r²SCAN run on TaLiRb2O4 in No. 20 finished: magnetic moment = 0.00 μB/formula unit
HSE12s run on Mn3N in No. 182 (remark: other calculations of this phase find no net moment) finished: magnetic moment = 9.66 μB/formula unit
r²SCAN run on Nb3TcO10 in I4/mmm finished: magnetic moment = 0.00 μB/formula unit
r²SCAN run on MnPr2TlTe5 in No. 55 (remark: 4f moments left out; the magnetic order is undecided) finished: magnetic moment = 4.00 μB/formula unit
r²SCAN run on NiMg3As2O9 in No. 12 finished: magnetic moment = 0.00 μB/formula unit
HSE run on orthorhombic NaBF4 finished: magnetic moment = 0.00 μB/formula unit
r2SCAN+rVV10 run on MgLi2Na2B4 in No. 164 finished: magnetic moment = 0.00 μB/formula unit
r²SCAN run on Ti8Ga2C4Bi3 in R3m (remark: the magnetic order is undecided) finished: magnetic moment = 0.77 μB/formula unit
GGA-PBEsol run on Mo3TiS2Se4Te2 in No. 156 (remark: doubtful: the smearing may have much effect on the result) finished: magnetic moment = 0.00 μB/formula unit
r²SCAN run on NbHf4Ba5N10 in No. 85 finished: magnetic moment = 0.00 μB/formula unit
PBE+U run on ZrMn2O4 in No. 95 finished: magnetic moment = 0.00 μB/formula unit
GGA-PBEsol run on Ti5Ge3 in No. 193 finished: magnetic moment = 0.00 μB/formula unit